BaZnF4 (barium zinc fluoride) in Cmc21 was studied in r2SCAN, where its total spin moment equals 0.00 μB per formula unit.
ZnAl2GeN4 in I-42m was studied in r2SCAN, where its total spin moment equals 0.00 μB per formula unit.
Within r2SCAN+rVV10, Mn2Sb2Yb in P-3m1 is found to have a total spin moment of 0.00 μB per formula unit.
TiV5GaAl in Cmmm was studied in r2SCAN, where its total spin moment equals 0.00 μB per formula unit.